When C14H16CoO9 (space group P-1, #2) is calculated with r²SCAN+rVV10, the E_exf is 20.7 meV Å⁻², the energy cost per atom of exfoliating a layer is 34 meV/atom, the monolayer ionization energy is 4.52 eV and the electron affinity of the monolayer is 3.17 eV. We ran LDA on the (10-11) surface of NiCu (space group R-3m) (4.3 Å film) and found that its density of states N(E) averaged over approximately EF ± 0.2 eV is 1.352 states/eV per atom, its spin polarisation near the Fermi level is -71.73 % and its largest atomic spin magnetic moment is 0.560 Bohr magnetons.